{"compound": "rutile-type silica", "system": "-3.6% [110] uniaxial strain", "method": "BKS (force field)", "strain energy [meV per atom]": 21.60, "stress along the uniaxial loading direction (positive for tension) [GPa]": -26.16}
{"compound": "Pb₂Ni₃S₂", "space_group": "R3̄m, rhombohedral", "system": "ε_biax = +3% in the (0001) plane, all other strains zero", "method": "r2SCAN meta-GGA", "strain energy [meV per atom]": 12.74, "avg. in-plane stress (+ = tension) [GPa]": 3.769}
{"compound": "ordered In₀.₅Al₀.₅Sb", "space_group": "P4̄m2, tetragonal", "system": "ε_biax = -2.25% in the (001) plane, all other strains zero", "method": "PET-OMAD-S (machine-learned potential)", "strain energy [meV per atom]": 10.29, "avg. in-plane stress (+ = tension) [GPa]": -2.483}
{"compound": "Ruddlesden-Popper strontium orthotitanate", "space_group": "I4/mmm, tetragonal", "system": "-1% [001] uniaxial strain", "method": "DFT (PBEsol)", "strain energy [meV per atom]": 0.978, "stress along the uniaxial loading direction (positive for tension) [GPa]": -2.163}
{"compound": "BN", "space_group": "Fmm2", "system": "-0.5% biaxial strain in the (010) plane", "method": "rev-vdW-DF2", "strain energy [meV per atom]": 1.575, "avg. in-plane stress (+ = tension) [GPa]": -5.479}
{"compound": "2H-silicon carbide", "space_group": "P6₃mc, hexagonal", "system": "-1.2% [0001] uniaxial strain", "method": "PET-MAD-S 1.6 (machine-learned potential)", "strain energy [meV per atom]": 2.333, "stress along the uniaxial loading direction (positive for tension) [GPa]": -6.026}
{"compound": "aluminum arsenide", "system": "ε_biax = +2% in the (111) plane, all other strains zero", "method": "PET-MAD-S 1.6+D3(BJ) (machine-learned potential)", "strain energy [meV per atom]": 9.659, "avg. in-plane stress (+ = tension) [GPa]": 3.265}
{"compound": "titanium nitride", "system": "+1.2% [001] uniaxial strain", "method": "GFN1-xTB (tight binding)", "strain energy [meV per atom]": 1.280, "stress along the uniaxial loading direction (positive for tension) [GPa]": 3.012}